DFT results

r²SCAN+rVV10 predicts that B1 holmium monotelluride has a unit cell volume (8 atoms) of 224.6 Å³ and a volume per atom of 28.07 Å³.
PBEsol gives Ta7Ir (I4/mmm) a unit cell volume (Z = 2) of 272.3 Å³ and a volume per atom of 17.02 Å³.
SevenNet-l3i5 (machine-learned potential) gives Ba2CaTaO6 (C2/m) a unit cell volume of 316.8 Å³ and a number of formula units Z of 2.
PET-OMat-S (machine-learned potential) predicts that B3 titanium carbide has a unit cell volume of 106.2 Å³ and a number of formula units Z of 4.
PBE gives PbSrZr<sub>2</sub>O<sub>6</sub> (#121) a unit cell volume (20 atoms) of 286.0 Å³.
BEEF-vdW predicts that hexagonal diiron phosphide has a unit cell volume of 100.6 Å³ and a number of atoms in the cell of 9.
r2SCAN predicts that Ca3Ni8Pd (R-3m) has a unit cell volume (hexagonal axes, 36 atoms) of 528.1 Å³.
PBE gives V<sub>6</sub>GaSn (#210) a unit cell volume of 930.6 Å³ and a number of atoms in the cell of 64.
r2SCAN predicts that Si<sub>19</sub>As<sub>6</sub>H<sub>6</sub>F<sub>4</sub> (#143) has a unit cell volume (35 atoms) of 696.1 Å³.
PET-OMat-S (machine-learned potential) gives Mg4ZnO5 (I4/mmm) a unit cell volume of 195.2 Å³ and a number of atoms in the cell of 20.
BEEF-vdW gives orthorhombic BaBr2 (Pnma) a unit cell volume of 436.9 Å³, a number of formula units Z of 4 and a volume per atom of 36.41 Å³.
HSE06 predicts that Na<sub>2</sub>LiSb (#194) has a unit cell volume of 205.9 Å³ and a number of formula units Z of 2.
AM05 gives rock-salt zinc telluride a unit cell volume (Z = 4) of 183.4 Å³ and a volume per atom of 22.92 Å³.
PBEsol gives Mo<sub>4</sub>N<sub>3</sub> (#139) a unit cell volume (Z = 2) of 150.5 Å³.
r2SCAN predicts that InB<sub>3</sub>NP<sub>3</sub> (#6) has a unit cell volume of 107.3 Å³ and a number of formula units Z of 1.
r2SCAN gives KV<sub>3</sub>O<sub>8</sub> (potassium trivanadate) (#11) a unit cell volume of 319.7 Å³, a number of formula units Z of 2 and a volume per atom of 13.32 Å³.
PET-OMat-S (machine-learned potential) predicts that Cd4HgSeTe4 (Cm) has a unit cell volume of 702.9 Å³ and a number of formula units Z of 2.
r2SCAN gives CeIn (#221) a unit cell volume (2 atoms) of 58.68 Å³.
r²SCAN+rVV10 gives Pb<sub>2</sub>TeO<sub>5</sub> (#15) a unit cell volume (Z = 4) of 465.9 Å³.
HISS gives ScTiAg (#129) a unit cell volume of 115.6 Å³ and a number of formula units Z of 2.
HSE06 gives Au<sub>2</sub>In<sub>2</sub>BiSb (#115) a unit cell volume of 154.2 Å³ and a number of atoms in the cell of 6.
LDA gives AgZn (#166) a unit cell volume (hexagonal axes) of 88.25 Å³ and a number of formula units Z of 3.
r²SCAN+rVV10 predicts that GeBi<sub>2</sub>As<sub>2</sub>I<sub>2</sub> (#166) has a unit cell volume (hexagonal axes) of 630.4 Å³ and a number of atoms in the cell of 21.
r2SCAN predicts that BaSrTiSnO<sub>6</sub> (#47) has a unit cell volume of 130.9 Å³ and a number of formula units Z of 1.
r²SCAN+D4 predicts that TeSe<sub>2</sub> (#156) has a unit cell volume (Z = 4) of 333.0 Å³ and a volume per atom of 27.75 Å³.
optB86b-vdW predicts that V<sub>2</sub>Nb<sub>2</sub>CN (#156) has a unit cell volume (6 atoms) of 74.14 Å³.
r2SCAN gives hcp tin a unit cell volume of 54.05 Å³ and a number of atoms in the cell of 2.
rev-vdW-DF2 gives SnGeS<sub>2</sub> (#6) a unit cell volume (4 atoms) of 93.75 Å³.
r2SCAN gives ScAuGe (F-43m) a unit cell volume of 242.8 Å³ and a number of formula units Z of 4.
HSE06 gives Ca<sub>5</sub>Si<sub>2</sub>N<sub>6</sub> (#12) a unit cell volume (Z = 4) of 735.3 Å³.
r²SCAN+rVV10 predicts that Ca<sub>7</sub>Bi<sub>3</sub>O<sub>2</sub> (#65) has a unit cell volume (Z = 2) of 588.7 Å³.
PBEsol predicts that Hf<sub>2</sub>TiNb<sub>2</sub>N<sub>5</sub> (#71) has a unit cell volume (Z = 2) of 212.2 Å³.